Computed values

| compound | space group | system | theory | cell volume per atom [Å³/atom] |
|---|---|---|---|---|
| Mg2Pd5Ag3Au2 | Cm | at 2.5 GPa | WC | 15.6 |